Simulation summary

compound & symmetry & functional & result \\
\hline
Co$_{4}$FeNi$_{3}$ & P-4m2, no. 115 & MEAM (force field) & conventional cell volume 89.31 Å³; number of formula units Z 1 \\
Ag$_{2}$Li$_{2}$Te$_{4}$Y & P-3m1, no. 164 & optB86b-vdW & conventional cell volume (9 atoms) 233.8 Å³ \\